Formula, Space group, Theory, Remark, Result
cubic tantalum(IV) carbide, -, DFT-r2SCAN, -, unit cell volume 88.88 Å³; number of atoms in the cell 8
Ti2Co3, "I4/mmm, No. 139", DFT-r2SCAN, -, unit cell volume (Z = 2) 128.8 Å³; volume per atom 12.88 Å³
cubic KSF, -, DFT-r2SCAN, -, unit cell volume 518.8 Å³; number of formula units Z 4
SnGe2, "P6/mmm, No. 191", DFT-PBE, -, unit cell volume 66.41 Å³; number of atoms in the cell 3
Sc2ZnAl, "Pmma, No. 51", SevenNet-0 (machine-learned potential), -, unit cell volume 153.3 Å³; number of atoms in the cell 8
SnZrNb2S8, "P3m1, No. 156", GFN1-xTB (tight binding), doubtful: it relaxed to a cell whose proportions differ from the given one's by over 8%, unit cell volume (Z = 1) 211.9 Å³
TiIrRh2, P4/mmm, HSEsol, -, unit cell volume (4 atoms) 54.26 Å³; volume per atom 13.56 Å³
K2WBr6, "Fm-3m, No. 225", DFT-PBE, -, unit cell volume 1177 Å³; number of atoms in the cell 36
CdIn2Se2S2, "C2, No. 5", DFT-PBEsol, -, unit cell volume 374.0 Å³; number of atoms in the cell 14; volume per atom 26.71 Å³
KCu2AsS4, "P3_121, No. 152", DFT-HSE06, -, unit cell volume (24 atoms) 514.6 Å³; volume per atom 21.44 Å³
KLiSn4Cl10, "I422, No. 97", DFT-PBEsol, -, unit cell volume 805.1 Å³; number of atoms in the cell 32
Zr3VS3Se5, "P3m1, No. 156", rev-vdW-DF2, -, unit cell volume (12 atoms) 272.7 Å³
orthorhombic calcium dibromide, -, HSE06+D3, -, unit cell volume 188.2 Å³; number of atoms in the cell 6
Mo2WAl, "P4/mmm, No. 123", SCAN, -, unit cell volume (Z = 1) 61.04 Å³; volume per atom 15.26 Å³
CuSbSe, "Pmn2_1, No. 31", PET-OMat-S (machine-learned potential), -, unit cell volume 129.7 Å³; number of formula units Z 2
TiAgIn, "C2/m, No. 12", DFT-PBEsol, -, unit cell volume (Z = 4) 216.2 Å³